Calculated properties

## Bi2TiO5 (space group Cmc21), compare: mixture
DFT-PBEsol results
DFT energy gap at the PBEsol level: 2.64 eV

## SrCoGe3 (space group I4mm), compare: mixture
DFT-PBEsol results
DFT energy gap at the PBEsol level: 0.00 eV